Computed values

DFT-HSE06 predicts that B2 cobalt monoaluminide has a density of electronic states g(E) within roughly 0.4 eV on either side of the Fermi level of 0.234 states/eV per atom.
DFT (LDA) predicts that Zr4Cu3Ni5Sn4 [P-43m] (at the lattice parameters of Zr4Ni5Ag3Sn4) has a density of electronic states g(E) within roughly 0.4 eV on either side of the Fermi level of 0.395 states/eV per atom.
DFT-r2SCAN gives YMn3In9 [C2/m] a density of electronic states g(E) within roughly 0.4 eV on either side of the Fermi level of 0.512 states/eV per atom, a spin polarization P close to the Fermi level of -27.20 % and a maximum local spin moment of 3.939 μ_B.
DFT-PBEsol predicts that TiWB2 [Pmc21] has a density of electronic states g(E) within roughly 0.4 eV on either side of the Fermi level of 0.215 states/eV per atom.
DFT-r2SCAN predicts that CaCu2O3 [Pmmn] (+1% biaxial (001) strain at constant perpendicular cell length) has a density of electronic states g(E) within roughly 0.4 eV on either side of the Fermi level of 0.284 states/eV per atom, a strain energy Es of 1.924 meV/atom and a direction-averaged in-plane stress σip (positive for tension) of 2.452 GPa.
DFT-r2SCAN predicts that CoPdNi2 [P4/mmm] has a density of electronic states g(E) within roughly 0.4 eV on either side of the Fermi level of 1.019 states/eV per atom, a spin polarization P close to the Fermi level of -68.85 % and a maximum local spin moment of 2.069 μ_B.
DFT-r2SCAN gives TaSn [Cmmm] a density of electronic states g(E) within roughly 0.4 eV on either side of the Fermi level of 0.489 states/eV per atom and a Γ-point frequency of the computational cell's topmost phonon branch of 209.5 cm-1.
DFT (LDA) predicts that Sn substituting for Zn in Ca5Zn2Al [Fmmm] (1 in 8) has a density of electronic states g(E) within roughly 0.4 eV on either side of the Fermi level of 0.873 states/eV per atom.